vdW-DF3-opt1 gives InGa₃PAs₃ (Pmm2) a volume of the unit cell of 188.2 Å³, a number of formula units Z of 1 and a volume per atom of 23.53 Å³.

r²SCAN predicts that LaSc₃Al₄ (P4/mmm) has a volume of the unit cell (Z = 1) of 169.1 Å³.

PET-OMat-S (machine-learned potential) predicts that Ti3Pt2NiSi3 (P3m1) has a volume of the unit cell (Z = 1) of 146.2 Å³.

PET-OMat-S (machine-learned potential) gives NbMoRhAl (P4mm) a volume of the unit cell (4 atoms) of 62.75 Å³.

r²SCAN+rVV10 predicts that Tl₂SrCl₄ (P4/mmm) has a volume of the unit cell of 193.3 Å³ and a number of formula units Z of 1.

r²SCAN+D3(BJ)-ATM gives TiAs₂S₆ (R3) a volume of the unit cell (hexagonal axes) of 642.8 Å³, a number of formula units Z of 3 and a volume per atom of 23.81 Å³.

GGA-PBEsol predicts that rutile NbO2 (P42/mnm) has a volume of the unit cell (Z = 2) of 69.85 Å³.

r²SCAN predicts that CoFe (Pnma) has a volume of the unit cell of 92.16 Å³, a number of atoms in the cell of 8 and a volume per atom of 11.52 Å³.

r²SCAN+rVV10 gives Ni₄AuGa₃ (P4/mmm) a volume of the unit cell (Z = 1) of 98.44 Å³.

GGA-PBEsol predicts that ScPb₂AsO₆ (P4/mmm) has a volume of the unit cell (Z = 1) of 124.4 Å³.

r²SCAN predicts that ScZr₂ (C2/c) has a volume of the unit cell of 284.4 Å³ and a number of atoms in the cell of 12.

r²SCAN gives LuTaN₂ (P6₃/mmc) a volume of the unit cell of 93.03 Å³, a number of atoms in the cell of 8 and a volume per atom of 11.63 Å³.

r²SCAN+SOC gives BaAuPb3 (I4mm) a volume of the unit cell (Z = 2) of 316.6 Å³.

SevenNet-0 (machine-learned potential) predicts that MgHg₂Be₃S₆ (Cm) has a volume of the unit cell of 467.1 Å³ and a number of atoms in the cell of 24.

r²SCAN+rVV10 predicts that famatinite Cu3SbS4 (I-42m) has a volume of the unit cell (16 atoms) of 305.9 Å³.

MACE-MPA-0 (machine-learned potential) predicts that Ga8P7As (R3) has a volume of the unit cell (hexagonal axes, 48 atoms) of 950.0 Å³.

PBE+D3 predicts that Na₂GeO₃ (Cmc2₁) has a volume of the unit cell of 339.6 Å³ and a number of atoms in the cell of 24.

GGA-PBEsol predicts that Sc3RhNi2Si3 (Amm2) has a volume of the unit cell of 265.2 Å³ and a number of formula units Z of 2.

r²SCAN+rVV10 gives NH₃BH₃ (Cmc2₁) a volume of the unit cell (32 atoms) of 237.4 Å³.

r²SCAN predicts that NbMoS4 (Pmn21) has a volume of the unit cell (Z = 2) of 224.1 Å³ and a volume per atom of 18.67 Å³.

DFT-LDA gives Ba₃Mg₂ZnCu₆ (C2/m) a volume of the unit cell of 525.9 Å³ and a number of atoms in the cell of 24.

r²SCAN predicts that Li₂CdSnBr₆ (R3) has a volume of the unit cell (hexagonal axes) of 830.7 Å³, a number of atoms in the cell of 30 and a volume per atom of 27.69 Å³.

GGA-PBEsol gives Bi₄As₂SeS₃ (Cm) a volume of the unit cell of 506.3 Å³ and a number of formula units Z of 2.

r²SCAN+rVV10 gives LiCaAs (Pnma) a volume of the unit cell of 242.8 Å³ and a number of formula units Z of 4.